Simulation summary

We ran r2SCAN+rVV10 on C1 O2 Ti4 (space group P-3m1) and found that its total magnetic moment per formula unit is 0.00 μB.

When VNbO4 (space group Cmmm) is calculated with r2SCAN+rVV10 (remark: other calculations of this phase find no net moment), the total magnetic moment per formula unit is 1.99 μB.

When Ce1 Ge4 K1 Zn4 (space group Cmmm) is calculated with PBE, the total magnetic moment per formula unit is 0.00 μB.

We ran PBEsol on Co1 Cr1 O4 (space group Cmcm) (remark: other calculations of this phase find no net moment) and found that its total magnetic moment per formula unit is 0.68 μB.

We ran PBE on Nb1 O8 Ti3 (space group C2/m) and found that its total magnetic moment per formula unit is 0.45 μB.

We ran r2SCAN+rVV10 on BaHg2O2 (space group Cmcm) and found that its total magnetic moment per formula unit is 0.00 μB.

When Se4 Te2 W3 (space group C2/m) is calculated with r2SCAN+rVV10, the total magnetic moment per formula unit is 0.00 μB.

We ran HSE06 on O4 Sc1 Y1 (space group C2/m) and found that its total magnetic moment per formula unit is 0.00 μB.

We ran PBEsol on Ca1 Mn1 O6 Sr1 Ti1 (space group Pmmm) (remark: another spin order may be lower) and found that its total magnetic moment per formula unit is 3.0 μB.

We ran r2SCAN on Ce1 Ga1 Ni1 (space group Pnma) (remark: the magnetic order is undecided) and found that its total magnetic moment per formula unit is 0.00 μB.

When Fe6 Ta1 Ti5 (space group Immm) is calculated with r2SCAN (remark: another spin order may be lower), the total magnetic moment per formula unit is 0.90 μB.

We ran r2SCAN on Ca3 Pd4 Si4 (space group Immm) and found that its total magnetic moment per formula unit is 0.00 μB.